DFT results

- Sn3GeSe4 in P4/mmm: SG4 cell volume V 198.3 Å³, number of formula units Z 1, volume per atom 24.78 Å³
- Na5AgAs2 in C2/m: PBEsol+D3 unit cell volume 361.0 Å³, number of atoms in the cell 16, volume per atom 22.56 Å³
- YScAl2N4 in Fmmm: GGA-PBEsol unit cell volume 683.7 Å³, number of formula units Z 8
- CaGaSnH in P3m1: GGA-PBEsol cell volume (4 atoms) 78.38 Å³